First-principles data

With HSE06, we obtain for Ga$_2$SiTe (I-42d, #122) an electron complexity factor (HSE06) of 3.7, a smallest principal electron effective mass (HSE06) of 0.31 m₀, a HSE06 electron effective mass along the heaviest direction of 0.72 m₀, a smallest HSE06 direct gap between the first and second conduction bands near the band edge of 0.00 eV, an assured N$_v$*K* for electrons (HSE06) of 3.1 and an assured electron density-of-states effective mass (HSE06) of 0.64 m₀. Calculations on TaSbO$_4$ (Pnna, #52) with HSE06 yield an electron complexity factor (HSE06) of 2.7, a smallest principal electron effective mass (HSE06) of 1.16 m₀, a HSE06 electron effective mass along the heaviest direction of 3.01 m₀, a smallest HSE06 direct gap between the first and second conduction bands near the band edge of 0.00 eV, an assured N$_v$*K* for electrons (HSE06) of 2.1 and an assured electron density-of-states effective mass (HSE06) of 2.75 m₀.